Computed values

r2SCAN meta-GGA gives VMoRuPt (Pmmm) an energy above hull (E_hull) of 61 meV atom⁻¹, an energy of cohesion of 5.87 eV per atom, a density of states at the Fermi energy of 0.73 per eV per atom, a Sommerfeld constant without mass enhancement of 6.88 mJ/(mol K²), a crystallographic density Dx of 12.89 g/cc and a formation energy with SOC of -0.303 eV per atom.
r2SCAN meta-GGA predicts that hexagonal La₂AuZnSi₂ (P-6m2, No. 187) has an energy above hull (E_hull) of 17 meV atom⁻¹, an energy of cohesion of 4.50 eV per atom, a density of states at the Fermi energy of 0.79 per eV per atom, a Sommerfeld constant without mass enhancement of 11.16 mJ/(mol K²), a crystallographic density Dx of 7.12 g/cc and a formation energy with SOC of -0.832 eV per atom.
r2SCAN meta-GGA gives hexagonal titanium mononitride (TiN) (P6₃/mmc, No. 194) an energy above hull (E_hull) of 110 meV atom⁻¹, an energy of cohesion of 6.57 eV per atom, a density of states at the Fermi energy of 0.48 per eV per atom, a Sommerfeld constant without mass enhancement of 2.26 mJ/(mol K²) and a crystallographic density Dx of 4.62 g/cc. In the lab, TiN (Fm-3m) shows a cohesive energy of 305 kcal/mol, a Sommerfeld coefficient of 2.5 mJ/(mol K²) (low-temperature specific heat) and a density of 5.43 g/cm³ (theoretical density).
r2SCAN meta-GGA predicts that orthorhombic La₃PdAg₃ (Imm2, No. 44) has an energy above hull (E_hull) of 46 meV atom⁻¹, an energy of cohesion of 3.90 eV per atom, a density of states at the Fermi energy of 0.85 per eV per atom, a Sommerfeld constant without mass enhancement of 14.07 mJ/(mol K²) and a crystallographic density Dx of 7.51 g/cc.
r2SCAN meta-GGA gives Nb3Al2C (P4132) an energy above hull (E_hull) of 0.0 meV atom⁻¹, an energy of cohesion of 6.24 eV per atom, a density of states at the Fermi energy of 0.29 per eV per atom, a Sommerfeld constant without mass enhancement of 4.08 mJ/(mol K²) and a crystallographic density Dx of 6.41 g/cc.
r2SCAN meta-GGA predicts that orthorhombic YNi₄Zn (Cmmm, No. 65) has an energy above hull (E_hull) of 0.0 meV atom⁻¹, an energy of cohesion of 4.39 eV per atom, a density of states at the Fermi energy of 0.68 per eV per atom, a Sommerfeld constant without mass enhancement of 9.54 mJ/(mol K²) and a crystallographic density Dx of 7.86 g/cc.
r2SCAN meta-GGA gives rhombohedral CrPa₂O₇ (R-3m, No. 166) an energy above hull (E_hull) of 220 meV atom⁻¹, an energy of cohesion of 6.74 eV per atom, a density of states at the Fermi energy of 0.04 per eV per atom, a Sommerfeld constant without mass enhancement of 1.0 mJ/(mol K²), a crystallographic density Dx of 8.58 g/cc and a formation energy with SOC of -3.148 eV per atom.
r2SCAN meta-GGA predicts that tetragonal SrScAg₂ (P4/mmm, No. 123) has an energy above hull (E_hull) of 70 meV atom⁻¹, an energy of cohesion of 3.10 eV per atom, a density of states at the Fermi energy of 0.90 per eV per atom, a Sommerfeld constant without mass enhancement of 8.48 mJ/(mol K²) and a crystallographic density Dx of 5.97 g/cc.
r2SCAN meta-GGA predicts that tetragonal HfTiRh (I4mm, No. 107) has an energy above hull (E_hull) of 28 meV atom⁻¹, an energy of cohesion of 6.12 eV per atom, a density of states at the Fermi energy of 0.58 per eV per atom, a Sommerfeld constant without mass enhancement of 4.08 mJ/(mol K²), a crystallographic density Dx of 10.78 g/cc and a formation energy with SOC of -0.630 eV per atom.
r2SCAN meta-GGA gives orthorhombic YbY₂RhPd₂Pb₃ (Amm2, No. 38) an energy above hull (E_hull) of 3 meV atom⁻¹, an energy of cohesion of 4.37 eV per atom, a density of states at the Fermi energy of 0.85 per eV per atom, a Sommerfeld constant without mass enhancement of 18.00 mJ/(mol K²), a crystallographic density Dx of 10.66 g/cc and a formation energy with SOC of -0.785 eV per atom.
r2SCAN meta-GGA gives Zr3IrN (Cmcm) an energy above hull (E_hull) of 0.0 meV atom⁻¹, an energy of cohesion of 7.07 eV per atom, a density of states at the Fermi energy of 0.50 per eV per atom, a Sommerfeld constant without mass enhancement of 5.85 mJ/(mol K²), a crystallographic density Dx of 9.41 g/cc and a formation energy with SOC of -1.272 eV per atom.
r2SCAN meta-GGA gives rhombohedral Eu₃Lu₂Sb₃O₁₄ (R-3m, No. 166) an energy above hull (E_hull) of 3 meV atom⁻¹, an energy of cohesion of 5.59 eV per atom, a density of states at the Fermi energy of 0.70 per eV per atom, a Sommerfeld constant without mass enhancement of 36.3 mJ/(mol K²), a crystallographic density Dx of 7.84 g/cc and a formation energy with SOC of -2.739 eV per atom.
r2SCAN meta-GGA predicts that MnFe2Zn (P4/mmm) has an energy above hull (E_hull) of 129 meV atom⁻¹, an energy of cohesion of 3.43 eV per atom, a density of states at the Fermi energy of 0.63 per eV per atom, a Sommerfeld constant without mass enhancement of 5.92 mJ/(mol K²) and a crystallographic density Dx of 7.45 g/cc.
r2SCAN+rVV10 gives monoclinic In₂AlSnSe₆ (C2/c, No. 15) an energy above hull (E_hull) of 105 meV atom⁻¹, an energy of cohesion of 3.47 eV per atom, a density of states at the Fermi energy of 0.17 per eV per atom, a Sommerfeld constant without mass enhancement of 4.0 mJ/(mol K²), a crystallographic density Dx of 5.17 g/cc and a formation energy with SOC of -0.598 eV per atom.
r2SCAN meta-GGA gives tetragonal FePd₅Se (P4/mmm, No. 123) an energy above hull (E_hull) of 29 meV atom⁻¹, an energy of cohesion of 4.15 eV per atom, a density of states at the Fermi energy of 0.57 per eV per atom, a Sommerfeld constant without mass enhancement of 9.38 mJ/(mol K²) and a crystallographic density Dx of 10.07 g/cc.
r2SCAN meta-GGA predicts that Ti3Au2In3 (P-62m) has an energy above hull (E_hull) of 20 meV atom⁻¹, an energy of cohesion of 3.86 eV per atom, a density of states at the Fermi energy of 0.59 per eV per atom, a Sommerfeld constant without mass enhancement of 11.12 mJ/(mol K²), a crystallographic density Dx of 9.65 g/cc and a formation energy with SOC of -0.370 eV per atom.